Computed values

formula; symmetry; functional; DOS at the Fermi level [per eV per atom]
MnPt4Cu3; No. 139; r2SCAN; 0.41
RuGa; No. 12; r2SCAN; 0.37
NdAgSn; P63mc; r2SCAN; 0.13
HfZrBiAs; No. 164; r2SCAN; 0.26
BaRhGe; No. 14; r2SCAN; 0.33
Ca2NiPt2; No. 71; r2SCAN; 0.40
YNi6As4; No. 187; r2SCAN; 0.45
Hf4FeCoP2; Pm; r2SCAN; 0.46